DFT results

At the r²SCAN level, CaAg₃Al₂ [Cmmm] shows a principal EFG component V_zz at the Ca site of 1.82 ×10²¹ V/m², a calcium electric field gradient (EFG) asymmetry parameter of 0.44, a Ca NQCC (absolute value) of 1.80 MHz, a highest NQR transition frequency for Ca of 0.378 MHz, a principal EFG component V_zz at the Al site of 1.06 ×10²¹ V/m² and an aluminum electric field gradient (EFG) asymmetry parameter of 0.77.

At the r²SCAN level, La₂AgZn₃Ge₄ [P4̄m2] (remark: metallic, and in good metals electrons carry most of the heat) shows a Pugh's ratio B/G of 2.06, a longitudinal sound velocity v_L of 4.34 km s⁻¹, a shear wave velocity of 2.36 km s⁻¹, a Debye velocity of 2.63 km s⁻¹, a T_Debye of 288 K and a minimum lattice contribution to the thermal conductivity of 0.68 W/m·K.

According to r2SCAN+rVV10, non-crystalline Ge₂₂Sb₄₃Te₃₅ (at.%) (remark: a learned potential made the glass) has a mass density (ρ) of 5.829 g/cm^3, a Young's modulus of elasticity of 28.612 GPa, a CN_avg of 3.020, a bond length (mean) of 2.794 angstrom and an E_form of 0.082 eV atom⁻¹.

According to r2SCAN+D3, non-crystalline As₂₀Sb₂₀Te₆₀ (at.%) (remark: a learned potential made the glass) has an E_form of 0.054 eV atom⁻¹.

At the HSE level, α-thallium(I) tellurite shows a theoretical smallest direct gap of 2.48 eV, a theoretical electronic band gap E_g with SOC included of 2.39 eV and a theoretical lowest direct energy gap with spin–orbit effects of 2.39 eV.

At the r2SCAN+rVV10 level, C₁₉H₁₆O₂ [P1̄] shows a shear elastic modulus of 4.9 GPa, a Young's modulus of elasticity of 13.0 GPa, a ν of 0.32, a calculated density of 1.35 g/cm^3, a bulk modulus (K) of 12.1 GPa and a universal anisotropy factor A_U of 4.9.

According to r2SCAN+rVV10, K3AlAs2 [P-1] has an elastic tensor component C11 of 31.2 GPa, an elastic tensor component C12 of 11.1 GPa, an elastic tensor component C13 of 12.8 GPa, an elastic tensor component C22 of 32.0 GPa, an elastic tensor component C23 of 15.9 GPa and an elastic tensor component C33 of 36.8 GPa.

According to r²SCAN, ordered Hf₀.₅Zr₀.₅N [P6₃/mmc] (remark: without LO-TO splitting) has a highest Γ-point phonon frequency of 587 cm⁻¹.